formula; space group; theory; remark; result
intermetallic HfPd6Pt5; Immm, No. 71; r2SCAN; -; volume of the conventional unit cell (Z = 2) 369.4 Å³
SnGeSb4Se8; P2/m, No. 10; revPBE; -; "volume of the conventional unit cell 378.6 Å³; number of atoms in the cell 14"
orthorhombic magnesium silicon nitride; -; SevenNet-0 (machine-learned potential); -; "volume of the conventional unit cell 173.6 Å³; number of atoms in the cell 16"
intermetallic Ba3Sn4Bi; I4/mcm, No. 140; r²SCAN+rVV10; -; volume of the conventional unit cell (32 atoms) 1132 Å³
hafnium monoxide; P-62m, No. 189; r2SCAN; -; volume of the conventional unit cell (6 atoms) 74.64 Å³
beta-brass (CuZn); Pm-3m; PBE; -; "volume of the conventional unit cell 25.91 Å³; number of formula units Z 1"
intermetallic Hf2ZrIn3; Cmmm, No. 65; MACE-MPA-0 (machine-learned potential); -; "volume of the conventional unit cell (Z = 2) 262.2 Å³; volume per atom 21.85 Å³"
YTiSn; P4/nmm; PBEsol; -; "volume of the conventional unit cell 139.7 Å³; number of atoms in the cell 6"
Cd4HgSTe4; R3m, No. 160; PBEsol; -; "volume of the conventional unit cell (hexagonal axes) 967.0 Å³; number of formula units Z 3"
scandium gallium silicide Sc2Ga3Si2; C2/m, No. 12; r2SCAN; -; "volume of the conventional unit cell (14 atoms) 237.9 Å³; volume per atom 16.99 Å³"
hafnium vanadium oxide HfV3O8; Immm, No. 71; HSE06; -; "volume of the conventional unit cell 249.5 Å³; number of formula units Z 2"
HfPtS2Se2; C2/m, No. 12; rVV10; -; "volume of the conventional unit cell 271.4 Å³; number of atoms in the cell 12"
TiOI; Pmmn, No. 59; r²SCAN+U+rVV10; -; "volume of the conventional unit cell (6 atoms) 129.8 Å³; volume per atom 21.64 Å³"
hafnium titanium vanadium silicide Hf2Ti2VSi3; Pm, No. 6; PET-OMat-S (machine-learned potential); -; "volume of the conventional unit cell (Z = 1) 132.3 Å³; volume per atom 16.53 Å³"
Mg5ZnP2BiAs; Amm2; PBEsol; doubtful; "volume of the conventional unit cell (Z = 2) 468.4 Å³; volume per atom 23.42 Å³"
Sc3Zn2CdGa3O12; Cm, No. 8; PET-OMAD-S (machine-learned potential); -; "volume of the conventional unit cell 484.9 Å³; number of atoms in the cell 42; volume per atom 11.55 Å³"